Task: estimate the r2SCAN result for Ag3TaBr2Cl6 [C2/m].
Answer: r2SCAN gap without the coupling 1.41 eV

Q: What does r2SCAN give for Y2I2Cl [C2/m]?
A: The r2SCAN gap without the coupling is 0.71 eV.

Task: estimate the r2SCAN result for C14H16N6O2 [Cc].
Answer: r2SCAN gap without the coupling 2.72 eV

Q: What does r2SCAN give for C17H12F12N12 [I-4]?
A: The r2SCAN gap without the coupling is 5.23 eV.

Task: estimate the r2SCAN result for barium hexafluorohafnate [Fm-3m].
Answer: r2SCAN gap without the coupling 7.94 eV

Q: What does r2SCAN give for SnSi(PO4)2 [C2/m]?
A: The r2SCAN gap without the coupling is 4.75 eV.

Q: What does r2SCAN give for the calcium cerium hafnium phosphide Ca2CeHfP4 [P2/m]?
A: The r2SCAN gap without the coupling is 0.34 eV.

Task: estimate the r2SCAN result for Rb2B10O14(OH)4·H2O [P-1].
Answer: r2SCAN gap without the coupling 6.59 eV